We ran hybrid DFT (HSE06) on Cd₂Hg₃S₅ in R3m, No. 160 and found that its volume of the unit cell (hexagonal axes) is 773.2 Å³ and its number of formula units Z is 3.
We ran PET-OMAD-S (machine-learned potential) on MnCo in Pmma and found that its volume of the conventional unit cell is 39.91 Å³ and its number of atoms in the cell is 4.